First-principles data

Within r²SCAN, ZnRh2NiSc4 (R-3m) is found to have a bulk modulus of 121 GPa.

Within MACE-MPA-0+D3(BJ) (machine-learned potential), Sc2O2S (P-3m1) is found to have a bulk modulus of 129 GPa.